Ba2ErRuO6 (space group Fm-3m); r2SCAN; F_vib including zero-point energy at 50 K 54 meV per atom; F_vib including zero-point energy at 100 K 52 meV per atom; F_vib including zero-point energy at 200 K 39 meV per atom; F_vib including zero-point energy at 298 K 17 meV per atom; F_vib including zero-point energy at 600 K -87 meV per atom; F_vib including zero-point energy at 1000 K -282 meV per atom
AcRbSiSe4 (space group P21/m); r2SCAN+rVV10; enthalpy of formation -1.53 eV atom⁻¹